First-principles data

S2O7I3Cl3 in P1, No. 1 by r²SCAN+D4 -> crystal density 3.11 g/cc, ΔE vs. competing phases 21 meV atom⁻¹
Sn2TeO7 in I-42d, No. 122 by r²SCAN+rVV10 -> crystal density 6.84 g/cc, ΔE vs. competing phases 45 meV atom⁻¹, E_coh per atom 4.47 eV per atom
MgMnSe2 in I-42d, No. 122 by LDA -> crystal density 4.18 g/cc
NaZnP in P4/nmm, No. 129 by PBE -> crystal density 3.46 g/cc, ΔE vs. competing phases 21 meV atom⁻¹, E_coh per atom 2.31 eV per atom
Na2Cu7S8 in R-3m, No. 166 by r2SCAN -> crystal density 4.30 g/cc, ΔE vs. competing phases 12 meV atom⁻¹, E_coh per atom 3.59 eV per atom, electronic density of states at the Fermi level N(EF) 0.41 per eV per atom
CsSm2CuSe4 in Cmcm, No. 63 by r2SCAN -> crystal density 5.92 g/cc, ΔE vs. competing phases -18 meV atom⁻¹
Nb2BN in Cmcm, No. 63 by r2SCAN -> crystal density 7.92 g/cc, ΔE vs. competing phases 30 meV atom⁻¹, E_coh per atom 7.02 eV per atom, electronic density of states at the Fermi level N(EF) 0.26 per eV per atom; vs experimental value: density = 7.85 g/cm³ (orthorhombic, powder, X-ray density, nitrogen-deficient Nb2BN(1-x), X-ray diffraction)
iodine trichloride in P-1, No. 2 by r²SCAN+D4 -> crystal density 3.15 g/cc, ΔE vs. competing phases -76 meV atom⁻¹; vs experimental value: density = 3.202 g/cm³ (269 K)
HfNi4B4 in P42/nmc, No. 137, ISPIN = 1 by r2SCAN -> crystal density 9.05 g/cc, E_coh per atom 5.95 eV per atom, electronic density of states at the Fermi level N(EF) 0.44 per eV per atom
LaNiH4 in Cmcm, No. 63 by r2SCAN -> crystal density 5.87 g/cc, ΔE vs. competing phases -11 meV atom⁻¹, E_coh per atom 3.54 eV per atom, electronic density of states at the Fermi level N(EF) 0.17 per eV per atom
NaHf2N3 in Immm, No. 71 by PBEsol -> crystal density 9.93 g/cc
Ni4Be2GaSi in P4/mmm, No. 123 by r2SCAN -> crystal density 7.20 g/cc, ΔE vs. competing phases 81 meV atom⁻¹, E_coh per atom 4.62 eV per atom, electronic density of states at the Fermi level N(EF) 0.47 per eV per atom
NpPuAs3Te in P21/m, No. 11 by r2SCAN -> crystal density 9.46 g/cc, ΔE vs. competing phases 45 meV atom⁻¹, E_coh per atom 4.10 eV per atom, electronic density of states at the Fermi level N(EF) 0.28 per eV per atom
CsCl-type FeBe by PBE -> crystal density 5.86 g/cc, ΔE vs. competing phases 63 meV atom⁻¹, E_coh per atom 4.47 eV per atom, electronic density of states at the Fermi level N(EF) 0.99 per eV per atom
rock-salt scandium monocarbide in Fm-3m, No. 225 by PBE -> crystal density 3.69 g/cc, E_coh per atom 6.14 eV per atom, electronic density of states at the Fermi level N(EF) 0.71 per eV per atom; vs experimental value: density = 3.59 g/cm³
HfTiV2O8 in P1, No. 1 by r2SCAN -> crystal density 6.016 g/cc, nearest-neighbor distance averaged over all atoms 1.861 angstrom, unit cell dimension a 4.610 angstrom, lattice parameter b 4.949 angstrom, unit cell dimension c 5.520 angstrom, mean nearest-neighbour (NN) distance of hafnium for a coordination number of 7 2.218 angstrom